DFT results

BiCd2ZrO6 [R3] by HSE → magnitude of the largest O magnetic moment within atomic spheres 0.16 μB, magnitude of the largest Bi magnetic moment within atomic spheres 0.12 μB
Cd(0001) on Ti-ended PbTiO3(100) (tetragonal perovskite structure) by r2SCAN+rVV10 → interfacial spacing d 2.68 angstrom